First-principles data

crystal & space group & case & functional & remark & result & observed \\
\hline
CoIr3Ga2Al2 & #224 & - & r2SCAN meta-GGA & - & formation energy from the elements -0.64 eV per atom & - \\
Na2PdC2 & #164 & under uniaxial strain of -3.6% in the [0001] direction & HSE06 hybrid DFT & - & volume per atom 17.9 Å3/atom & - \\
CuMg2InSe4 & #8 & hole carriers & r2SCAN + spin-orbit coupling & The undoped crystal's own electrons and holes change the coefficient by 10 μV/K or more up to 10¹⁸ per cm³ at 300 K, up to 10¹⁹ at 600 K and up to 10²⁰ at 900 K, and the second set's often at heavier doping and lower temperature too. Those values, of which some even have their sign reversed, hang on the gap, and on giving electrons and holes the same relaxation time. r2SCAN usually makes a gap too narrow. HSE06 gives these bands a gap of 1.02 eV & peak τ-scaled power factor σS²/τ at room temperature 12 ×10¹⁰ W/(m K² s); peak τ-scaled power factor σS²/τ at 600 K 24 ×10¹⁰ W/(m K² s); peak τ-scaled power factor σS²/τ at 900 K 33 ×10¹⁰ W/(m K² s) & - \\
Ca3BiTe4 & #139 & - & r2SCAN+rVV10 & - & density of states at the Fermi level 0.097 per eV per atom & - \\
amorphous Ge19Si22As29Se30 & - & - & r2SCAN+rVV10 & a learned potential made the glass & ⟨Z*⟩ of As -0.52 e; ⟨Z*⟩ of Ge 1.53 e; ⟨Z*⟩ of Se -1.68 e; ⟨Z*⟩ of Si 1.79 e & - \\
RbAgThSe3 & Cmcm & - & r2SCAN+rVV10 & - & volume per atom 29.4 Å3/atom & - \\
Sc4AuZnGa2 & #166 & - & r2SCAN meta-GGA & - & absorption cross section per particle volume (C_abs/V) for a small sphere immersed in water, 400 to 700 nm 16 μm²/μm³; absorption cross section per particle volume (C_abs/V) for a small sphere immersed in water, 700 to 1350 nm 5.6 μm²/μm³ & - \\
CdAuO2 & #2 & - & r2SCAN meta-GGA & - & energy above hull (E_hull) 53 meV atom⁻¹; E_coh 3.25 eV per atom; ρ 9.82 g cm⁻³; E_form (SOC) -0.714 eV per atom & - \\
HoN & Fm-3m & - & r2SCAN+D4 & - & formation energy from the elements -2.11 eV per atom & formation enthalpy -356 kJ/mol (rock salt) \\
Mg6CuIn & #139 & - & r2SCAN meta-GGA & - & maximum ρλ over the transport axes 10.5 ×10⁻¹⁶ Ω m² & - \\
TaWSe2Te2 & P3m1 & +0.5% biaxial strain in the (0001) plane & r2SCAN+rVV10 & - & volume per atom 24.2 Å3/atom & - \\
V2CrNiIr2Al2 & #115 & - & r2SCAN meta-GGA & - & saturation magnetic polarisation J_s 0.11 T; spin polarization at E_F 23 % & - \\